Calculated properties

Task: estimate the DFT (r2SCAN) result for orthorhombic FeSeS in Pmn21 (at 600 kelvin).
Answer: size of cubic forces relative to harmonic forces in per cent for classical thermal motion 14, percentage of the inverse lifetime of heat-carrying phonons due to four-phonon collisions 8 and Wigner coherence term as a percentage of total κL 1

Q: What does a calculation of effective masses (r2SCAN on HSE06+D3's structure, without spin-orbit coupling) give for rhombohedral Dy2GeI2 in R-3m?
A: The absolute VBM offset between spin channels is 0.00 eV.

Q: What does PET-MAD-S 1.6+D3(BJ) (machine-learned potential) give for triclinic GaHgCl4 in P-1 (remark: without LO-TO splitting)?
A: The maximum zone-center phonon frequency (no LO-TO splitting) is 387 cm-1.

Q: What does DFT (r2SCAN) give for cubic Cu7Mn in Fm-3m (at 300 kelvin) (remark: metallic, and in good metals electrons carry most of the heat; the lattice part leaves out scattering by electrons, so may be too high)?
A: The carrier thermal conductivity LσT at 300 K calculated with PBEsol is 86 W/mK, the κ_lat is 6.9 W/mK, the kL (no isotope scattering) is 6.9 W/mK, the lattice thermal conductivity κL for 100 nm grains is 5.9 W/mK, the phonon thermal diffusivity Dph is 2.1 mm²/s, the volumetric heat capacity at constant volume is 3.28 MJ/(m³ K) and the heat-capacity-weighted anharmonic linewidth-to-frequency ratio in percent is 1.7.

Q: What does DFT (r2SCAN) give for the (111) surface of MnGa3 in P42/mnm?
A: The E_surf is 1.06 J/m².

Q: What does r2SCAN+rVV10 give for monoclinic GeClBr in C2/m?
A: The mean atomic volume is 28.8 Å³ per atom.

Task: estimate the DFT (r2SCAN) result for orthorhombic MgTb2S4 in Pca21.
Answer: ρ 5.10 g/cc and decomposition energy (negative if stable) 18 meV per atom
In experiments on MgTb2S4 (MnY2S4 type), the density is 5.15 g/cm³ (X-ray).

Q: What does anisotropic Eliashberg theory in r2SCAN give for NaC6 in Pmmm (spin-orbit: if heavy)?
A: The anisotropic Eliashberg Tc (r2SCAN, with any spin-orbit correction) is 42.2 K.